Calculated properties

r2SCAN meta-GGA run on SbTeI (antimony telluride iodide) in C2/m finished: conventional cell volume = 453.6 Å³, number of atoms in the cell = 12
DFT (PBEsol) run on Ga7AlSbP2As5 in Pm finished: conventional cell volume = 363.7 Å³, number of formula units Z = 1, volume per atom = 22.73 Å³
DFT-LDA run on AlFeMn₂ in P4/mmm finished: conventional cell volume (Z = 1) = 44.16 Å³
r2SCAN meta-GGA run on LiO₆ScZr₂ in Pmc2₁ finished: conventional cell volume (Z = 2) = 231.8 Å³
GAM run on GeS₆Si₂ in Fdd2 finished: conventional cell volume = 1906 Å³, number of atoms in the cell = 72
DFT (PBEsol) run on CuS₂Sc in R-3m finished: conventional cell volume (hexagonal axes) = 253.2 Å³, number of formula units Z = 3
DFT (PBEsol) run on Cu4InSn2Sb in Pmm2 finished: conventional cell volume = 142.3 Å³, number of formula units Z = 1, volume per atom = 17.79 Å³
r²SCAN+rVV10 run on Lu₅PtTe₄ in C2/m finished: conventional cell volume (Z = 2) = 542.4 Å³
DFT (PBEsol) run on AgCu₂ in P-3m1 finished: conventional cell volume = 39.76 Å³, number of atoms in the cell = 3
HSE06 hybrid DFT run on Ag₂PtSn₄ in C2/m finished: conventional cell volume = 314.8 Å³, number of atoms in the cell = 14
vdW-DF2 run on Ag₃RhSn₄ in P2/m finished: conventional cell volume (8 atoms) = 211.9 Å³, volume per atom = 26.49 Å³
HSE06+D3 run on LiAgV2O4F4 in P2/c finished: conventional cell volume (24 atoms) = 271.9 Å³
DFT (PBEsol) run on wurtzite cadmium(II) selenide finished: conventional cell volume (4 atoms) = 113.0 Å³, volume per atom = 28.25 Å³
r2SCAN meta-GGA run on Ge₆PdY₂ in Amm2 finished: conventional cell volume (18 atoms) = 360.2 Å³
DFT-LDA run on CGe₃ in P-4m2 finished: conventional cell volume = 65.97 Å³, number of formula units Z = 1
PET-MAD-S 1.6 (machine-learned potential) run on Au₂K₂Te₄Zr in C222 finished: conventional cell volume (18 atoms) = 586.6 Å³, volume per atom = 32.59 Å³
SevenNet-0 (machine-learned potential) run on Co₂Ge₂NiSiTi₃ in Pm finished: conventional cell volume (9 atoms) = 122.3 Å³
AM05 run on FN₂Rb₂ in C2/m finished: conventional cell volume = 213.5 Å³, number of atoms in the cell = 10
r²SCAN+rVV10 run on Au₂Bi₄Pd in C2/m finished: conventional cell volume = 359.4 Å³, number of atoms in the cell = 14
BEEF-vdW run on Ge₃Se₃SnTe in Amm2 finished: conventional cell volume = 430.1 Å³, number of atoms in the cell = 16
r2SCAN meta-GGA run on LiBe4AlN4 in P2/m finished: conventional cell volume = 69.50 Å³, number of formula units Z = 1, volume per atom = 6.950 Å³
SCAN+rVV10 run on BiSbSeTe₂ in R3m finished: conventional cell volume (hexagonal axes) = 943.9 Å³, number of formula units Z = 6
r2SCAN meta-GGA run on Ti2NbPd in P4/mmm finished: conventional cell volume = 65.56 Å³, number of atoms in the cell = 4, volume per atom = 16.39 Å³
vdW-DF2 run on ulexite (NaCaB₅O₆(OH)₆·5H₂O) finished: conventional cell volume = 712.8 Å³, number of atoms in the cell = 80